Boltzmann equation in r2SCAN+rVV10, with Ga's mass set to 2 run on GaNdTe2 (R-3m), temperature: 300, mass of: Ga, mass: 2.0 (remark: without scattering by electrons) finished: r2SCAN Boltzmann-transport lattice thermal conductivity κ_lat at 300 K, averaged over x, y and z, with the mass of one element artificially changed = 2.48 W/(m·K), maximum directional κ_L at 300 K from the r2SCAN phonon Boltzmann transport equation with one element's mass modified = 2.70 W/(m·K), lowest directional κ_L at 300 K (r2SCAN, phonon BTE, mass of one element altered) = 2.03 W/(m·K), ratio of κ_ph along the most conductive direction to that along the least conductive at 300 K with one element assigned a different mass (Boltzmann transport, r²SCAN meta-GGA) = 1.32, isotopically pure average lattice thermal conductivity at 300 K (r2SCAN, BTE, one element's mass changed) = 2.51 W/(m·K), κ_L along a at 300 K (BTE, r2SCAN, one element's mass modified) = 2.70 W/(m·K)